DFT results

Crystal	Space group	Functional	Result
Al16 Ru7 Sc6	No. 225	r2SCAN meta-GGA	unit cell volume 1868 Å³; number of formula units Z 4; volume per atom 16.10 Å³
cubic cadmium(II) telluride	-	r2SCAN+rVV10	cell volume 277.2 Å³; number of formula units Z 4; volume per atom 34.65 Å³
RbHg2GaF8	P-1	r2SCAN meta-GGA	volume of the unit cell (12 atoms) 177.7 Å³
ordered PbSe0.5Te0.5	No. 141	HSE06 hybrid DFT	unit cell volume (16 atoms) 513.5 Å³
Ag4 Au1 In3	No. 187	r2SCAN+SOC	unit-cell volume (Z = 1) 161.9 Å³
D019 WCo3	-	EAM (force field)	volume of the unit cell 97.14 Å³; number of formula units Z 2
Al2SbBi	I-42d	r2SCAN+rVV10	cell volume V 487.5 Å³; number of atoms in the cell 16; volume per atom 30.47 Å³
Al1 Be1 Lu1 O4	No. 62	DFT (PBEsol)	unit cell volume 282.5 Å³; number of atoms in the cell 28
Ag2 Ba3 Br1 O4	No. 123	r2SCAN+rVV10	conventional cell volume 207.2 Å³; number of atoms in the cell 10; volume per atom 20.72 Å³
Ag7 In1	No. 69	HSE06 hybrid DFT	unit cell volume 581.6 Å³; number of atoms in the cell 32
Ag4Sc	I4/m	PET-MAD-S 1.6 (machine-learned potential)	conventional cell volume 178.6 Å³; number of atoms in the cell 10
Mg4 Se1 Te3	No. 31	r2SCAN+rVV10	cell volume 502.4 Å³; number of formula units Z 2